ordered Na₀.₅Li₀.₅TaO₃ (Cmmm) / SevenNet-l3i5 (machine-learned potential) / unit cell volume: 239.2 Å³ / number of atoms in the cell: 20 / volume per atom: 11.96 Å³
Li₂Na₂O₁₂V₅ (P3̄) / PBE+U / cell volume V (21 atoms): 226.2 Å³ / volume per atom: 10.77 Å³
Ag₂Au₄Cd₂Sn (C2/m) / HSE06 / cell volume V (18 atoms): 349.7 Å³
Be4AlPS4 (I-4) / r2SCAN / volume of the conventional unit cell: 313.0 Å³ / number of atoms in the cell: 20